Computed values

Crystal, Space group, System, Method, Remark, Result
film of TiIr3(100) (Pm-3m) on ZrO2(100) (P42/nmc), -, -, r²SCAN+rVV10, this method failed a lab check: work of separation, work of interfacial separation 2.23 J/m^2
triclinic SrCaFe(PO4)2, P-1, -, r²SCAN+U, -, elastic stiffness constant C11 122 GPa; elastic stiffness constant C12 53.3 GPa; elastic stiffness constant C13 62.6 GPa; elastic stiffness constant C22 156 GPa; elastic stiffness constant C23 55.6 GPa; elastic stiffness constant C33 145 GPa
BaMgOS, P63mc, -, HSE06 hybrid DFT, -, lowest Γ-point phonon frequency excluding acoustic modes (imaginary reported as negative) 50.12 1/cm
tetragonal Zr2Ni2InBi, I-42d, T = 600 K, r2SCAN meta-GGA, -, a-axis phonon thermal conductivity κph 5.2 W/m·K; b-axis lattice thermal conductivity 5.2 W/m·K; phonon thermal conductivity parallel to c 4.2 W/m·K
monoclinic Rb3BaBi(P2O7)2, P21, -, r2SCAN meta-GGA, -, hull distance 0.0 meV per atom; E_coh 5.10 eV atom⁻¹; volumetric mass density 4.08 g/cm^3; formation enthalpy with spin-orbit coupling -2.471 eV atom⁻¹
orthorhombic Cu2CdGeS2Te2, Fmm2, -, DFT (PBEsol), -, lowest Γ-point phonon frequency excluding acoustic modes (imaginary reported as negative) 42.55 1/cm; average lattice thermal conductivity at room temperature 2.948 W/m·K; orientation-averaged phonon thermal conductivity at room temperature for isotopically pure material 2.979 W/m·K
zircon-type YbAsO4, -, -, HSE06 hybrid DFT, -, CBM effective mass 0.42 m_0
trigonal RbSnAs, P3m1, -, r²SCAN+rVV10, -, nearest-neighbour bond length d(Sn–As) 2.73 Å; nearest-neighbour bond length d(Rb–As) 3.39 Å